PBEsol with the coupling to phonons run on rhodium dihydride (space group P6₃mc, hexagonal) finished: Sommerfeld coefficient = 2.51 mJ/(mol K²)
PBEsol with the coupling to phonons run on Ac2NiPd (space group Amm2) finished: Sommerfeld coefficient = 9.22 mJ/(mol K²)
PBEsol with the coupling to phonons run on Al1 Ba1 Sn1 (space group P6̄m2, hexagonal) finished: Sommerfeld coefficient = 7.61 mJ/(mol K²)
PBEsol with the coupling to phonons run on Al1 La2 (space group I4/mcm, tetragonal) finished: Sommerfeld coefficient = 15.68 mJ/(mol K²)
PBEsol with the coupling to phonons run on C3 La1 N1 Th3 (space group Pm3̄m, cubic) finished: Sommerfeld coefficient = 9.50 mJ/(mol K²)
PBEsol with the coupling to phonons run on Pd2 Sb1 Zn1 (space group Fm3̄m, cubic) finished: Sommerfeld coefficient = 4.98 mJ/(mol K²)
PBEsol with the coupling to phonons run on Ca1 Mg1 (space group Pm3̄m, cubic) finished: Sommerfeld coefficient = 5.02 mJ/(mol K²)
PBEsol with the coupling to phonons run on La2 P2 Pt1 Rh1 (space group P6̄m2, hexagonal) finished: Sommerfeld coefficient = 7.02 mJ/(mol K²)
PBEsol with the coupling to phonons run on Pd1 Sb2 Zr6 (space group P6̄2m, hexagonal) finished: Sommerfeld coefficient = 21.60 mJ/(mol K²)
PBEsol with the coupling to phonons run on B2 YRh (space group Pm-3m) finished: Sommerfeld coefficient = 2.80 mJ/(mol K²)
PBEsol with the coupling to phonons run on As1 Pt3 Sr1 (space group P4mm, tetragonal) finished: Sommerfeld coefficient = 18.45 mJ/(mol K²)
PBEsol with the coupling to phonons run on Lu2NiPd (space group P4/mmm) finished: Sommerfeld coefficient = 7.39 mJ/(mol K²)
PBEsol with the coupling to phonons run on Cu3 Mg2 Zn1 (space group R3̄m, rhombohedral) finished: Sommerfeld coefficient = 6.41 mJ/(mol K²)
PBEsol with the coupling to phonons run on 1T-TiSe2 (space group P-3m1) finished: Sommerfeld coefficient = 3.48 mJ/(mol K²)
PBEsol with the coupling to phonons run on Ag1 H2 Pd1 (space group R3̄m, rhombohedral) finished: Sommerfeld coefficient = 1.98 mJ/(mol K²)
PBEsol with the coupling to phonons run on Ac1 La4 (space group R3̄m, rhombohedral) finished: Sommerfeld coefficient = 38.35 mJ/(mol K²)